crystal  symmetry  theory  C_v(50 K) [J/(mol K)]  C_v(100 K) [J/(mol K)]  C_v(200 K) [J/(mol K)]  C_v(298 K) [J/(mol K)]  C_v(600 K) [J/(mol K)]  C_v(1000 K) [J/(mol K)]  experimental value
Ce2MnN3  Immm  DFT-r2SCAN  19.2  56.4  103.8  123.6  142.2  147.0  -
Rb2NaMnF6  I4/mmm  r2SCAN+U  63  133  198  222  242  247  -
half-Heusler TaFeSb  -  DFT-r2SCAN  15.6  41.4  62.7  69.0  73.2  74.4  -
CuHgInTe3  Cm  r2SCAN+rVV10  76.8  120.6  141.0  145.8  148.8  149.4  -
Gd2SnS5  Pbam  DFT-r2SCAN  49.6  112.8  168.0  184.0  195.2  198.4  -
Sr2Ca(BO3)2  C2/m  DFT-r2SCAN  34  94  156  189  239  260  -
MgMnAsO6  P-31c  r2SCAN+U  12.6  48.6  118.8  161.1  205.2  216.9  -
fcc Ca  Fm-3m  DFT-r2SCAN  11.3  19.8  23.5  24.3  24.8  24.9  heat capacity = 25.9 J/(mol K) (298 K)
L10 FePt  P4/mmm  DFT-r2SCAN  16.0  33.8  44.8  47.4  49.2  49.6  -
Li2O2  P-62m  DFT-r2SCAN  3.6  20.4  55.2  73.2  91.6  96.4  Li2O2 (P63/mmc): heat capacity = 70.6 J/(mol K) (298 K)
α-Ga4GeO8  C2/m  DFT-r2SCAN  23  83  178  234  295  313  -
ordered Ba0.8Sr0.2Te  R-3m  r2SCAN+rVV10  31.0  43.8  48.2  49.2  49.6  49.8  -